First-principles data

We ran r2SCAN meta-GGA on Cs₂LiScF₆ (space group Fm3̄m) and found that its occupied Cs p-band center is -3.74 eV.
When α-CsCl (space group Pm3̄m) is calculated with r2SCAN+rVV10, the occupied Cs p-band center is -6.20 eV and the Cl p-band minimum minus Cs p-band maximum is 4.86 eV.
When Cs₂LiAlCl₆ (space group Fm3̄m) is calculated with r2SCAN+rVV10, the occupied Cs p-band center is -5.66 eV.